Computed values

[HSEsol] CsCl-type CsI (space group Pm-3m): Debye temperature = 118 K; vs measured: Debye temperature 126 K (CsCl structure, 298 K, from elastic constants, from room-temperature elastic constants)